Calculations on PbV(OH)2F3 (P-1) with r2SCAN+U+rVV10 yield a largest spin moment within a sphere of 1.51 μB.
With r2SCAN+rVV10, we obtain for monoclinic LiUBr₂Cl₄ (C2) a largest spin moment within a sphere of 1.11 μB.
Calculations on orthorhombic NiVTe₅ (Cmcm) with r2SCAN+rVV10 yield a largest spin moment within a sphere of 0.94 μB.
With DFT-r2SCAN, we obtain for tetragonal MnAu₄Zn₅ (P4/mmm) a largest spin moment within a sphere of 3.96 μB.
With r2SCAN+U+rVV10, we obtain for tetragonal Tl₂CrCl₅ (P4/mmm) a largest spin moment within a sphere of 2.71 μB.
With DFT-r2SCAN, we obtain for YFe2AsN (Cmcm) a largest spin moment within a sphere of 2.39 μB and a best other order less best altermagnet of -10 meV per magnetic atom.
Calculations on monoclinic YTiIrO₆ (C2/c) with DFT-r2SCAN yield a largest spin moment within a sphere of 0.81 μB.
With r2SCAN+U, we obtain for KNa2FeO3 (Pnma) a largest spin moment within a sphere of 3.65 μB and a best other order less best altermagnet of -157 meV per magnetic atom.
With DFT-r2SCAN, we obtain for tetragonal LaMn₂As₂ (I4/mmm) a largest spin moment within a sphere of 3.77 μB.